crystal & symmetry & method & result & observed \\
\hline
PtSe$_2$Cl$_6$ & P-1 & rVV10 & min. optical phonon freq. at Γ (imag. as negative) 45.24 cm^-1 & - \\
FeNi$_3$ & C2/m & DFT-r2SCAN & total magnetic moment per atom 1.27 μ_B/atom & FeNi3 (Cu3Au type, Pm-3m): saturation moment per atom 1.2 μB (ordered, approximate) \\
SrAuZn$_2$Si & I4mm & DFT-r2SCAN & computed E$_{gap}$ 0.00 eV & - \\
La2Ag2O2SeS & P4mm & DFT-r2SCAN & 11 component of the elastic stiffness tensor in Voigt notation 152 GPa; 12 component of the elastic stiffness tensor in Voigt notation 53.6 GPa; 13 component of the elastic stiffness tensor in Voigt notation 52.1 GPa; 33 component of the elastic stiffness tensor in Voigt notation 91.9 GPa; 44 component of the elastic stiffness tensor in Voigt notation 31.9 GPa; 66 component of the elastic stiffness tensor in Voigt notation 47.7 GPa & - \\
Ca$_8$La & I4/mmm & DFT-r2SCAN & average Bader volume of Ca 33.1 Å^3; average Bader volume of La 114.1 Å^3 & - \\
RuRh$_3$Al$_4$ & P4/mmm & DFT-PBEsol & atomic volume 13.1 Å^3/atom & - \\
K$_2$Ag$_4$Se$_3$ & C2/m & DFT-r2SCAN & bulk modulus K 33 GPa & - \\
MgTa$_2$O$_5$ & Cmcm & DFT-r2SCAN & E$_f$ -2.65 eV/atom & - \\